[r2SCAN+rVV10] alpha-V2O5 [Pmmn]: cell volume V (Z = 2) = 172.6 Å³
[DFT (PBEsol)] CdIrRhAl [F-43m]: cell volume V = 236.5 Å³, number of formula units Z = 4
[DFT (PBE)] Ag4Br3Cl [Pm-3m]: cell volume V = 193.6 Å³, number of formula units Z = 1
[DFT (r2SCAN)] trigonal sodium thiochromite [P-3m1]: cell volume V (Z = 1) = 71.94 Å³
[DFT (r2SCAN)] cubic intermetallic NbCoGa8 [Pm-3m]: cell volume V = 186.6 Å³, number of formula units Z = 1
[DFT (r2SCAN)] orthorhombic Ce4N3F [Cmmm]: cell volume V = 264.3 Å³, number of formula units Z = 2
[PET-MAD-S 1.6 (machine-learned potential)] monoclinic Ag4Cd2SnGeS8 [Pm]: cell volume V (16 atoms) = 380.1 Å³, volume per atom = 23.76 Å³
[DFT (PBEsol)] Al2MoVN4 [P3m1]: cell volume V (Z = 1) = 71.45 Å³, volume per atom = 8.931 Å³
[PBE+D3(BJ)] 1T-platinum(IV) selenide [P-3m1]: cell volume V = 59.30 Å³, number of atoms in the cell = 3, volume per atom = 19.77 Å³
[DFT (r2SCAN)] hexagonal CaFeOS [P63mc]: cell volume V = 136.1 Å³, number of atoms in the cell = 8
[DFT (PBEsol)] orthorhombic titanium zirconium bismuth antimonide (Ti2Zr2BiSb) [Cmcm]: cell volume V (24 atoms) = 501.8 Å³, volume per atom = 20.91 Å³
[PET-MAD-S 1.6 (machine-learned potential)] monoclinic intermetallic TaNbW2 [P2/m]: cell volume V = 67.52 Å³, number of formula units Z = 1, volume per atom = 16.88 Å³
[DFT (PBEsol)] trigonal calcium zinc phosphide (CaZn2P2) [P-3m1]: cell volume V = 92.66 Å³, number of formula units Z = 1
[DFT (PBEsol)] TiRu5Si4 [P4/mmm]: cell volume V (10 atoms) = 126.7 Å³
[HSE06+D3] BeTe [F-43m]: cell volume V = 170.2 Å³, number of formula units Z = 4, volume per atom = 21.28 Å³
[DFT (LDA)] cubic silver(I) sulfide [Pn-3m]: cell volume V (6 atoms) = 145.8 Å³
[DFT (LDA)] orthorhombic intermetallic Ti5In3 [Cmmm]: cell volume V (16 atoms) = 279.2 Å³, volume per atom = 17.45 Å³
[OFR2] monoclinic Mg2Ge3O8 [C2/m]: cell volume V = 269.5 Å³, number of formula units Z = 2
[EAM (force field)] rhombohedral intermetallic Al4Ni3Ag [R-3m] (remark: doubtful: it relaxed to a cell whose proportions differ from the given one's by over 8%): cell volume V (hexagonal axes, 24 atoms) = 355.1 Å³
[r2SCAN+rVV10] triclinic C9H21Cl2N3OPt [P-1]: cell volume V (74 atoms) = 674.1 Å³
[DFT (PBEsol)] Au [Fm-3m]: cell volume V (4 atoms) = 68.95 Å³
[r2SCAN+rVV10] rhombohedral gold scandium indium oxide (Au2ScInO4) [R-3m]: cell volume V (hexagonal axes) = 338.4 Å³, number of formula units Z = 3
[GFN1-xTB (tight binding)] monoclinic aluminum gallium arsenide (Al4GaAs5) [Cm]: cell volume V = 442.0 Å³, number of formula units Z = 2
[SevenNet-0 (machine-learned potential)] rhombohedral KGaC2O6 [R-3]: cell volume V (hexagonal axes) = 373.1 Å³, number of atoms in the cell = 30